{"compound": "AsBePSi", "space_group": "I2₁2₁2₁", "method": "r2SCAN meta-GGA", "principal component of the electric field gradient at the beryllium site [×10²¹ V/m²]": -0.059, "asymmetry parameter of the electric field gradient at Be": 0.81, "magnitude of CQ(Be) [MHz]": 0.075, "highest nuclear quadrupole resonance frequency of beryllium [MHz]": 0.041, "principal component of the electric field gradient at the silicon site [×10²¹ V/m²]": 0.12, "asymmetry parameter of the electric field gradient at Si": 0.90}
{"compound": "Au₃Bi₄Nd₃", "space_group": "I4̄3d", "system": "(110)-oriented surface, a half-occupied layer of Bi termination above NdAu", "method": "r²SCAN+rVV10", "workfunction [eV]": 4.26}
{"compound": "AgSe₂Y", "space_group": "P4̄2₁m", "method": "r²SCAN with spin–orbit coupling", "electrical conductivity per relaxation time σ/τ of the undoped material at 900 K [×10¹⁸ per Ω m s]": 0.00081}
{"compound": "copper(II) triflate", "space_group": "P1̄", "method": "r²SCAN+rVV10", "mean vibrational wavenumber of the Cu sublattice [cm^-1]": 195, "mean vibrational wavenumber of the C sublattice [cm^-1]": 965, "mean vibrational wavenumber of the S sublattice [cm^-1]": 669, "mean vibrational wavenumber of the O sublattice [cm^-1]": 512, "mean vibrational wavenumber of the F sublattice [cm^-1]": 378}
{"compound": "InGaAl4N3P3", "space_group": "Cm", "system": "+3% uniaxial strain along [100], other dimensions held", "method": "SevenNet-l3i5 (machine-learned potential)", "lowest zone-center optical phonon frequency (negative if imaginary) [cm^-1]": 75.55}
{"compound": "CaNi₂Zn₂", "space_group": "I4/mmm", "method": "r2SCAN meta-GGA", "λ_dip (reflectance) [nm]": 420, "dip reflectance [%]": 48}
{"compound": "GaAl2P2As", "space_group": "P3m1", "system": "+2.25% biaxial strain in the (0001) plane, other dimensions held", "method": "GLLB-SC", "theoretical lowest direct band-gap energy E_dir [eV]": 2.230}
{"compound": "bcc K (100) grown on pyrochlore Bi₂Ru₂O₇ (100), lattice match 4", "method": "r²SCAN+rVV10", "work of interfacial separation [J/m2]": 1.75, "shortest distance across the interface [Å]": 2.41, "V_CPD [eV]": -2.58}
{"compound": "alpha-alumina", "space_group": "R3̄c", "system": "Cl_O–Zr_Al complex", "method": "PBE0", "pair binding energy for Cl_O⁺¹ + Zr_Al⁺¹ → (Cl_O-Zr_Al)⁺² (energy cost of separating the pair) [eV]": -0.38, "pair binding energy for Cl_O⁺¹ + Zr_Al⁰ → (Cl_O-Zr_Al)⁺¹ (energy cost of separating the pair) [eV]": 0.31, "pair binding energy for Cl_O⁺¹ + Zr_Al⁻¹ → (Cl_O-Zr_Al)⁰ (energy cost of separating the pair) [eV]": 1.06}
{"compound": "tetragonal Sn (101) grown on paraelectric BaAl₂O₄ (0001)", "method": "r²SCAN+rVV10", "remark": "this method failed a lab check: work of separation", "work of interfacial separation [J/m2]": 0.74}
{"compound": "CFI₃", "space_group": "Pnma", "system": "at the lattice parameters of CBr₃F", "method": "r²SCAN+D3(BJ)", "mh* (harmonic average over directions) [m_e]": 0.772}
{"compound": "Rh5Zn4Ge", "space_group": "P4/mmm", "method": "r2SCAN meta-GGA", "principal component of the electric field gradient at the germanium site [×10²¹ V/m²]": -2.63, "asymmetry parameter of the electric field gradient at Ge": 0.00, "magnitude of CQ(Ge) [MHz]": 12.5, "highest nuclear quadrupole resonance frequency of germanium [MHz]": 2.08}
{"compound": "Ba₂MgZn₅", "space_group": "P1", "method": "r2SCAN meta-GGA", "elastic shear modulus [GPa]": 13.2, "E [GPa]": 35.0, "Poisson's ratio (μ)": 0.32, "density [g/cc]": 5.18, "bulk modulus [GPa]": 31.7, "universal anisotropy": 2.0}
{"compound": "C₈H₂₀Ga₂O₂", "space_group": "P1̄", "method": "r²SCAN+rVV10", "4s orbital population per Ga atom (occupied states)": 0.8, "DOS-weighted average of E − E_VBM over occupied Ga 4s states [eV]": -5.14, "4p orbital population per Ga atom (occupied states)": 1.2, "DOS-weighted average of E − E_VBM over occupied Ga 4p states [eV]": -3.18, "1s orbital population per H atom (occupied states)": 0.8, "DOS-weighted average of E − E_VBM over occupied H 1s states [eV]": -5.41}
{"compound": "CaNpO₆Ti", "space_group": "P3̄1c", "method": "r²SCAN+U", "site-resolved magnetic moment (Np) [μB]": 1.05, "site-resolved magnetic moment (O) [μB]": -0.05}
{"compound": "Mo₃W₂", "space_group": "I4/mmm", "system": "(110)-oriented surface, 6.7 Å thin film", "method": "r²SCAN+SOC", "theoretical band gap Eg [eV]": 0.00}